DFT results

We ran r²SCAN on Ni6RhPd (P4/mmm) and found that its unscreened Drude plasma frequency ħω_p is 6.26 eV, its minimum principal-axis bare plasma energy ħω_p,min is 6.03 eV, its quasi-static Q_LSPR (−ε1/ε2) at 633 nm is 0.63, its percentage of solar radiation absorbed by an opaque slab is 26 %, its light transmittance τv of a 10 nm layer is 17 % and its width of the hyperbolic frequency range is 0.00 eV.
We ran PBEsol+DMFT on Heusler TiCo2Al (Fm-3m) and found that its largest long-lived d-shell local moment in the paramagnetic state is 0.337 μ_B and its maximum equal-time d-shell moment is 1.582 μ_B.
When Mo1 V1 W1 (I4mm) is calculated with r²SCAN, the average volume of vanadium atoms by Bader partitioning is 10.5 Å^3, the average volume of tungsten atoms by Bader partitioning is 17.8 Å^3 and the average volume of molybdenum atoms by Bader partitioning is 16.2 Å^3.
We ran r²SCAN on nadorite (PbSbO2Cl) and found that its incompressibility is 56 GPa.
When Au1 Zn2 Zr2 (P4/mbm) is calculated with r²SCAN, the mean net atomic charge of Zr from Bader analysis is 1.46 e, the mean net atomic charge of Au from Bader analysis is -1.45 e and the mean net atomic charge of Zn from Bader analysis is -0.74 e.
When electrons in AgBi(SO4)2 (R-3) is calculated with HSE06 + spin-orbit coupling, the 900 K Seebeck coefficient when doped to 1e+18 carriers per cubic centimeter is -735 uV/K, the 900 K Seebeck coefficient when doped to 1e+19 carriers per cubic centimeter is -536 uV/K, the 900 K Seebeck coefficient when doped to 1e+20 carriers per cubic centimeter is -339 uV/K and the 900 K Seebeck coefficient when doped to 1e+21 carriers per cubic centimeter is -144 uV/K.
We ran PBEsol on Hg2Zn2Se3Te (Pm) and found that its lowest optical phonon frequency at Γ (imaginary shown as negative) is 17.33 cm^-1.
We ran r2SCAN+rVV10 on C36H24Cl4N2O8 (P-1) and found that its number of electrons in occupied 2p states per N atom is 3.5, its occupied N 2p band center relative to the valence band maximum is -6.73 eV, its number of electrons in occupied 3p states per Cl atom is 5.0 and its occupied Cl 3p band center relative to the valence band maximum is -3.30 eV.
When F1 Na5 O16 Si4 Y4 (I-4) is calculated with r²SCAN, the convex hull distance ΔE_hull is 3 meV/atom, the cohesive energy Ec is 6.09 eV/atom and the density is 3.95 g/cm³.
We ran r²SCAN on Ga1 Mg2 Zr1 (P4/mmm) and found that its formation enthalpy is -0.29 eV/atom.
We ran r2SCAN+U on the (110) surface of ReO3-type iron(III) fluoride (Pm-3m) (terminated by half a plane of FeF, with 2 F beneath) and found that its computed surface bandgap Eg is 3.60 eV.
We ran r²SCAN on CsP4H7 (P1) and found that its convex hull distance ΔE_hull is 40 meV/atom, its cohesive energy Ec is 2.68 eV/atom and its density is 2.08 g/cm³.